First-principles data

formula  symmetry  system  method  remark  result
bismuth magnesium oxide (Bi$_2$MgO$_5$)  Pbca  V$_\text{Mg}$  r2SCAN with HSE06 band edges  further charges may be stable  E$_{ZPL}$ (hole capture, initial charge +2) 0.96 eV; classical activation energy for non-radiative capture of a hole by the defect with charge +2 0.05 eV
yttrium bismuth oxide (Y$_3$BiO$_7$)  P$\bar{1}$  V$_\text{O}$, crystallographic site 2i, (x, y, z) = (0.45, 0.36, 0.66)  r2SCAN with HSE06 band edges  further charges may be stable  E$_{ZPL}$ (hole capture, initial charge 0) 1.71 eV; relaxation energy E$_{rel}$ (hole capture, initial charge 0) 0.81 eV; classical activation energy for non-radiative capture of a hole by the defect with charge 0 0.25 eV; peak photon energy emitted if hole capture by the 0 charge state is radiative 0.90 eV
C-type Dy$_2$O$_3$  -  V$_\text{O}$  r2SCAN with HSE06 band edges  -  E$_{ZPL}$ (hole capture, initial charge +1) 2.97 eV; avg. phonon energy (h⁺ capture at q = +1) 45 meV; peak photon energy emitted if hole capture by the +1 charge state is radiative 1.97 eV
SrCu$_2$GeS$_4$  P3$_2$21  Cr$_\text{Cu}$  r2SCAN with HSE06 band edges  -  zero-phonon line (ZPL) for electron capture at q = +1 1.35 eV; Franck–Condon relaxation energy on electron trapping by the +1 charge state 0.25 eV; mean phonon energy ħω for electron capture at q = +1 28 meV; HR factor S, lower limit (e⁻ capture, charge state +1) 8.8; classical barrier for nonradiative electron capture in the +1 charge state 1.24 eV; peak photon energy emitted if electron capture by the +1 charge state is radiative 1.11 eV
calcium tin arsenide (Ca$_5$Sn$_2$As$_6$)  Pbam  As$_\text{Sn}$  r2SCAN+rVV10 with HSE06 band edges  -  E$_{ZPL}$ (hole capture, initial charge -1) 0.50 eV; relaxation energy E$_{rel}$ (hole capture, initial charge -1) 0.20 eV; avg. phonon energy (h⁺ capture at q = -1) 20 meV; Huang–Rhys factor S (lower bound, hole capture, q = -1) 9.8; classical activation energy for non-radiative capture of a hole by the defect with charge -1 0.11 eV; peak photon energy emitted if hole capture by the -1 charge state is radiative 0.30 eV
C$_{16}$H$_6$O$_8$Pb$_2$  C2/m  S$_\text{O}$, on the 8j site with fractional coordinates 0.2, 0.19, 0.79  r2SCAN+rVV10 with HSE06 band edges  -  zero-phonon line (ZPL) for electron capture at q = +1 2.89 eV; Franck–Condon relaxation energy on electron trapping by the +1 charge state 0.81 eV; mean phonon energy ħω for electron capture at q = +1 68 meV; classical barrier for nonradiative electron capture in the +1 charge state 1.34 eV; peak photon energy emitted if electron capture by the +1 charge state is radiative 2.08 eV; emission FWHM at room temperature for electron capture in charge state +1 0.59 eV
Ca$_3$SbBO$_3$  P6$_3$/mmc  Sb$_\text{O}$  r2SCAN with HSE06 band edges  further charges may be stable  E$_{ZPL}$ (hole capture, initial charge -1) 1.99 eV; relaxation energy E$_{rel}$ (hole capture, initial charge -1) 0.60 eV; avg. phonon energy (h⁺ capture at q = -1) 40 meV; Huang–Rhys factor S (lower bound, hole capture, q = -1) 15.3; peak photon energy emitted if hole capture by the -1 charge state is radiative 1.39 eV
stannite-type Cu$_2$ZnSiTe$_4$  -  P$_\text{Si}$  r2SCAN+rVV10 with HSE06 band edges  -  zero-phonon line (ZPL) for electron capture at q = +1 0.63 eV; Franck–Condon relaxation energy on electron trapping by the +1 charge state 0.12 eV; mean phonon energy ħω for electron capture at q = +1 17 meV; HR factor S, lower limit (e⁻ capture, charge state +1) 7.0; classical barrier for nonradiative electron capture in the +1 charge state 0.54 eV; peak photon energy emitted if electron capture by the +1 charge state is radiative 0.51 eV
cesium lithium mercury sulfide (CsLiHgS$_2$)  Cmme  H$_\text{i}$  r2SCAN+rVV10 with HSE06 band edges  further charges may be stable  E$_{ZPL}$ (hole capture, initial charge -1) 2.24 eV; relaxation energy E$_{rel}$ (hole capture, initial charge -1) 1.23 eV; peak photon energy emitted if hole capture by the -1 charge state is radiative 1.01 eV; PL band width W(300 K) for hole capture by the -1 state 0.62 eV
zirconium fluoride (ZrF$_4$)  P2$_1$/c  Nb$_\text{Zr}$  r2SCAN with HSE06 band edges  -  E$_{ZPL}$ (hole capture, initial charge 0) 5.14 eV; relaxation energy E$_{rel}$ (hole capture, initial charge 0) 1.33 eV; avg. phonon energy (h⁺ capture at q = 0) 70 meV; Huang–Rhys factor S (lower bound, hole capture, q = 0) 19.0; peak photon energy emitted if hole capture by the 0 charge state is radiative 3.81 eV
CuTiPSe$_5$  P$\bar{1}$  Mg$_\text{Cu}$, crystallographic site 2i, (x, y, z) = (0.04, 0.35, 0.37)  r2SCAN+rVV10 with HSE06 band edges  -  zero-phonon line (ZPL) for electron capture at q = +1 0.49 eV; Franck–Condon relaxation energy on electron trapping by the +1 charge state 0.16 eV; mean phonon energy ħω for electron capture at q = +1 21 meV; HR factor S, lower limit (e⁻ capture, charge state +1) 7.5; classical barrier for nonradiative electron capture in the +1 charge state 0.17 eV; peak photon energy emitted if electron capture by the +1 charge state is radiative 0.33 eV
calcium vanadium oxide (CaV$_2$O$_6$)  C2/m  Ca$_\text{i}$  r2SCAN with HSE06 band edges  further charges may be stable  E$_{ZPL}$ (hole capture, initial charge +1) 3.19 eV; relaxation energy E$_{rel}$ (hole capture, initial charge +1) 0.43 eV; avg. phonon energy (h⁺ capture at q = +1) 84 meV; Huang–Rhys factor S (lower bound, hole capture, q = +1) 5.2; classical activation energy for non-radiative capture of a hole by the defect with charge +1 4.37 eV; peak photon energy emitted if hole capture by the +1 charge state is radiative 2.76 eV